DFT results

Within DFT (r2SCAN), Si in dilute solid solution in Ta2Ni21B6 (space group Fm-3m, No. 225) (remark: it replaces Ta) is found to have a ΔH_sol at saturation of 0.08 eV and a change in volume on solute incorporation of -4.1 Å³ per solute atom.
P63/mmc Er(10-11) on I-42d CdSiAs2(110) was studied in r2SCAN+rVV10 with HSE06 band edges (remark: this method failed a lab check: a barrier's change between two metals on one substrate; 4f levels left out), where its Schottky barrier Φn equals 0.779 eV and its Schottky barrier Φp equals 0.675 eV.